Simulation summary

[r2SCAN+rVV10] Ba2Ag2NpS5 (space group C2/m), 300 K: lattice thermal conductivity = 1.6 W/(m K), isotopically pure lattice thermal conductivity = 1.6 W/(m K), lattice thermal conductivity in 100 nm grains = 1.1 W/(m K), lattice thermal diffusivity = 1.0 mm²/s, isochoric heat capacity = 1.56 MJ/(m³ K), heat capacity weighted anharmonic linewidth percent of frequency = 3.4
[r²SCAN] La10Sn3Bi3 (space group P-62m): nearest neighbours (La–Bi) = 3.29 Å, nearest neighbours (La–Sn) = 3.29 Å, nearest neighbours (La–La) = 3.35 Å